Calculated properties

* rock-salt VN (Fm-3m), (210) surface, ending in VN over VN: r2SCAN meta-GGA electron work function 3.66 eV; vs lab value: VN (Fm-3m): work function 3.56 eV
* GeTiSe3 (R-3, no. 148), 2D sheet, 2-layer stack: rVV10 computed VBM–CBM gap 0.39 eV
* barium tin telluride Ba2SnTe3 (C2/c, no. 15), p-type transport: HSE06 with spin–orbit coupling peak τ-scaled power factor σS²/τ at 300 K 19 ×10¹⁰ W/(m K² s), peak τ-scaled power factor σS²/τ at 600 K 24 ×10¹⁰ W/(m K² s), peak τ-scaled power factor σS²/τ at 900 K 23 ×10¹⁰ W/(m K² s)
* CdZnSe2 (Cm), interstitial Se: r²SCAN+rVV10 with HSE06 band edges zero-phonon energy for electron capture at a centre of charge +1 1.54 eV, Franck–Condon shift for electron capture at charge +1 0.25 eV, mean energy of the phonons coupled to electron capture by a center of charge +1 23 meV, lower bound on the Huang–Rhys factor S for electron capture in charge state +1 11.0, classical NMP barrier (e⁻ capture, initial charge state +1) 1.65 eV, PL peak position for radiative electron capture by the +1 charge state 1.29 eV
* ordered AgGaSe0.5S1.5 (C2, no. 5), Ag_Ga, in the growth limit that most favours this defect: r²SCAN with HSE06 band edges (remark: further charges may be stable) energy of formation for net charge +2 with the electron chemical potential at the VBM 2.06 eV, energy of formation for net charge +1 with the electron chemical potential at the VBM 2.18 eV, energy of formation for net charge -1 with the electron chemical potential at the VBM 2.19 eV, energy of formation for net charge -2 with the electron chemical potential at the VBM 3.49 eV
* C16H12O (P-1): r²SCAN+rVV10 shifted to the HSE06 gap n (λ = 589 nm, E at 57° to b) 1.67, index of refraction at 589 nm for light polarized 41° from the c-axis 1.86, index of refraction at 24° to the a-axis for a wavelength of 589 nm 2.14
* cesium cadmium palladium fluoride CsCdPdF6 (Imma, no. 74): r2SCAN meta-GGA net magnetization 0.00 μB per atom
* Cs3Sr2Br7 (I4/mmm): r²SCAN+rVV10 shifted to the HSE06 gap optical absorption edge at 1 μm⁻¹ (direct transitions only) 5.60 eV, computed E_onset − Eg 0.17 eV, optical absorption edge at 10 μm⁻¹ (direct transitions only) 6.55 eV, optical absorption coefficient for vertical transitions at a wavelength of 589 nm 0.00 per μm, η_max of an ideal 0.5 μm thick solar cell (direct transitions only) 0.0 %
* stannite Cu2ZnSiTe4 (I-42m), temperature: 300, mass of: Te, mass: 55.5: Boltzmann equation in r²SCAN, with Te's mass set to 55.5 Tr(κph)/3 at T = 300 K from the phonon Boltzmann equation at the r2SCAN level, with one atomic species assigned a different mass 8.34 W/mK, lattice thermal conductivity along the most conductive direction at 300 K (BTE, r2SCAN, atomic mass of one element changed) 8.77 W/mK, lowest directional κL at 300 K (r2SCAN, phonon BTE, mass of one element altered) 7.48 W/mK, r2SCAN-BTE phonon thermal conductivity anisotropy factor (highest/lowest direction) at 300 K after changing the atomic mass of one element 1.17, orientationally averaged lattice thermal conductivity κl at 300 K with monoisotopic elements and mass substitution on one species (Peierls–Boltzmann equation, r2SCAN) 8.44 W/mK, r²SCAN BTE mode-averaged phonon linewidth normalized by frequency at 300 K with mass substitution on one element 2.23 %
* Al2CS (P-4m2): B3LYP computed Eg^dir 2.877 eV
* scandium indium oxide ScInO3 (R-3, no. 148): r2SCAN meta-GGA (remark: without LO-TO splitting) highest phonon wavenumber at q = 0 (without LO–TO splitting) 632 cm⁻¹
* rubidium yttrium sulfide RbYS4 (P4/nbm, no. 125): r2SCAN meta-GGA mean phonon frequency ⟨ω⟩ for Rb atoms 75 cm⁻¹, mean phonon frequency ⟨ω⟩ for Y atoms 150 cm⁻¹, mean phonon frequency ⟨ω⟩ for S atoms 237 cm⁻¹
* bismuth nickel protactinium oxide BiNiPaO6 (P312, no. 149): r²SCAN+U mean Bader charge on bismuth atoms 2.63 e, mean Bader charge on nickel atoms 1.36 e, mean Bader charge on protactinium atoms 3.05 e, mean Bader charge on oxygen atoms -1.17 e
* LuCuO3 (Pnma): r²SCAN+U ΔEf -2.25 eV per atom
* Pt4Ag intermetallic (I4/m, no. 87), at the lattice parameters of Pt4Cu: r2SCAN meta-GGA average nearest-neighbor distance 2.721 angstrom, average distance from the Ag site to its 12 nearest neighbors 2.747 angstrom
* FeGaAl (I4mm): r2SCAN meta-GGA stiffness matrix element C11 199 GPa, stiffness matrix element C12 71.7 GPa, stiffness matrix element C13 87.6 GPa, stiffness matrix element C33 219 GPa, stiffness matrix element C44 145 GPa, stiffness matrix element C66 110 GPa
* platinum palladium antimonide Pt2PdSb (P4/mmm, no. 123): r2SCAN meta-GGA absorption cross section per unit volume of a small sphere in water from 400 to 700 nm 9.7 μm²/μm³, absorption cross section per unit volume of a small sphere in water from 700 to 1350 nm 4.7 μm²/μm³
* yttrium antimonide Y5Sb3 (P6_3/mcm, no. 193): r2SCAN meta-GGA G 41 GPa, elastic modulus 103 GPa
* tungsten oxide WO3 (Pbcn, no. 60), self-trapped hole (STH): r2SCAN meta-GGA self-trapping energy 0.33 eV, Et − Ev 0.91 eV, lattice deformation energy 0.58 eV
* lanthanum nickel bismuth arsenide LaNi2BiAs (P4/nmm, no. 129), (100) face, t_film = 4.4 Å: HSE06 hybrid DFT (remark: doubtful: the cells may differ in a second way, such as a distortion that only some of them made, so their differences needn't come from the stated change) electronic density of states near the Fermi level (within about 0.2 eV) 0.420 states/eV per atom
* strontium silver fluoride SrAg3F6 (Cmmm, no. 65): r2SCAN meta-GGA average volume per atom 16.9 A^3/atom
* NaBaSeF (P4/nmm): r²SCAN+rVV10 electron effective mass m* 0.38 m0
* YbHCl (P4/nmm, no. 129): r²SCAN shifted to the HSE06 gap computed E_onset − Eg 0.06 eV, optical absorption edge at 10 μm⁻¹ (direct transitions only) 3.45 eV, optical absorption coefficient for vertical transitions at a wavelength of 589 nm 0.00 per μm, η_max of an ideal 0.5 μm thick solar cell (direct transitions only) 9.7 %
* calcium yttrium silver selenide CaYAgSe3 (P2_1/m, no. 11): r²SCAN+rVV10 G 21.7 GPa, elastic modulus 57.2 GPa, negative ratio of transverse to axial strain 0.32, density 5.35 g/cm3, B 51.8 GPa, universal anisotropy index A^U 2.5
* Mg2Pd3Zn intermetallic (P4/mmm, no. 123): DFT (PBEsol) frequency of the lowest Γ-point optical mode (negative values denote imaginary frequencies) 84.06 cm⁻¹
* MgGa2GeN4 (I-42m), electrons: HSE06 with spin–orbit coupling peak τ-scaled power factor σS²/τ at 300 K 1.9 ×10¹⁰ W/(m K² s), peak τ-scaled power factor σS²/τ at 600 K 5.3 ×10¹⁰ W/(m K² s), peak τ-scaled power factor σS²/τ at 900 K 9.5 ×10¹⁰ W/(m K² s)
* B2 ErZn (Pm-3m, no. 221): r2SCAN meta-GGA mean Bader basin volume V_Bader of Er 17.9 Å^3, mean Bader basin volume V_Bader of Zn 25.3 Å^3
* Ti3MoAs4 (P-3m1): r2SCAN meta-GGA net magnetization 0.00 μB per atom
* RuPd5 (P-62m): HSE06 hybrid DFT frequency of the lowest Γ-point optical mode (negative values denote imaginary frequencies) -287.7 cm⁻¹
* MgV2O5 (Cmcm): r²SCAN+U maximum local magnetic moment 0.70 μ_B, μ0M 0.00 T, magnetic energy difference ΔE = E_other − EFM (lowest-energy other order) -3.2 meV per magnetic atom
* mercury zinc selenide HgZn2Se3 (Cc, no. 9), Li_Hg: DD-RSH-CAM (remark: further charges may be stable) charge-state transition level (-/+) referenced to the VBM 0.16 eV, charge-state transition level (-/+) under the CBM 1.72 eV
* rubidium zinc indium fluoride RbZn2In2F7 (R32, no. 155): r2SCAN meta-GGA electron effective mass m* 0.68 m0